Within HSE, Si on Hf's site next to interstitial H in HfSiO4 (I41/amd) (remark: some electrons of Si_Hf–H_i(-3) may be the host's own) is found to have a metastable (3-/2-) thermodynamic transition level above the valence band edge of 6.31 eV and a metastable (3-/2-) thermodynamic transition level below the conduction band edge of 0.93 eV.

As on Si's site next to interstitial H in α-quartz SiO2 (P3221) was studied in HSE (remark: As_Si–H_i(+2) is lower with its parts further apart), where its metastable (+/2+) thermodynamic transition level above the valence band edge equals 2.27 eV and its metastable (+/2+) thermodynamic transition level below the conduction band edge equals 5.52 eV.